Simulation summary

r²SCAN gives Ba2Nb2O7 [Cmc21] an ωLO,max of 873 cm⁻¹. r²SCAN gives SrCaHf2O6 [Pmc21] an ωLO,max of 778 cm⁻¹. r²SCAN+U and PBEsol+U predicts that YFeSbO6 [P312] has an ωLO,max of 667 cm⁻¹. r²SCAN and r²SCAN+rVV10 gives LiSrSb [Pnma] an ωLO,max of 349 cm⁻¹. r²SCAN and HSE06 gives monoclinic copper difluoride an ωLO,max of 620 cm⁻¹. r²SCAN gives BaPd(PO4)2 [C2/m] an ωLO,max of 1161 cm⁻¹. r²SCAN gives cubic lutetium digermanate an ωLO,max of 718 cm⁻¹. r²SCAN gives Al2CS [I-42d] an ωLO,max of 852 cm⁻¹.